First-principles data

compound, symmetry, case, theory, result
AlFe3GeSi2, Pmma, -, r²SCAN, density 6.51 g/cm³; energy above competing phases 59 meV/atom; cohesive energy 4.59 eV/atom; states at Fermi level 0.30 per eV per atom
MgAgPdPt, Pmmm, -, HSE06, lowest optical phonon at the zone centre (negative if imaginary) 100.9 cm⁻¹
ZnSiN2 (zinc silicon nitride), R3m, -, SevenNet-l3i5+D3(BJ) (machine-learned potential), energy of formation -0.6 eV/atom
GaCuPdIr, F-43m, under biaxial strain of -1% in the (001) plane, r²SCAN, lowest optical phonon at the zone centre (negative if imaginary) 141.5 cm⁻¹
CdGe0.65Sn0.35As2, I-42d, random-alloy phase, r²SCAN+rVV10, volume 26 Å³/atom
Re3TlS4Cl2, P-1, -, r²SCAN+rVV10, mean Bader basin volume (Tl) 30.0 Å³; mean Bader basin volume (Re) 13.0 Å³; mean Bader basin volume (S) 24.5 Å³; mean Bader basin volume (Cl) 28.6 Å³
Re (0001) bonded to VB (101) (CrB structure), -, -, r²SCAN+rVV10, work of separation 4.93 J/m²; work of adhesion (at most twice the metal's surface energy) 4.93 J/m²; contact angle 57 degrees; spacing 1.58 Å
SmNi4Si, Cmmm, -, r²SCAN, permittivity at 633 nm (ε1) -8.1; permittivity at 633 nm (ε2) 17
PdTi2C, R3m, -, r²SCAN, plasma frequency 3.55 eV; rms Fermi velocity 2.72 ×10⁵ m/s; resistivity times mean free path 11.8 ×10⁻¹⁶ Ω m²; lowest plasma frequency 2.78 eV; highest plasma frequency 3.88 eV; resistivity times mean free path along best axis 10.2 ×10⁻¹⁶ Ω m²
AgCa3O4, Pm-3m, -, r²SCAN, volume 13 Å³/atom
GeSe2, Fdd2, "(100) surface, ending in half a plane of Ge over Se", r²SCAN+rVV10, surface energy 0.5 J/m2
SnScH, P-6m2, -, HSE06, calculated band gap 0.0 eV